Simulation summary

Formula; Symmetry; System; Functional; Result
Ba2Cu3VS6; C2/c; (001) surface, ending in Cu over S; DFT (r2SCAN); tensile surface stress τ averaged over in-plane directions -0.1 N/m
CoNb2; I4/mcm, tetragonal; -3% (110) biaxial strain; PET-OMAD-S (machine-learned potential); lowest optical phonon frequency at Γ (imaginary shown as negative) 123.9 cm^-1
Pt2MgSrGe2; P-3m1, trigonal; -; DFT (r2SCAN); density of electronic states at ε_F 0.38 per eV per atom
La2SbTe; Pmmn, orthorhombic; -; r²SCAN+rVV10; "volume-normalised absorption cross-section of a small spherical particle in water over 400–700 nm 11 μm²/μm³; volume-normalised absorption cross-section of a small spherical particle in water over 700–1350 nm 15 μm²/μm³"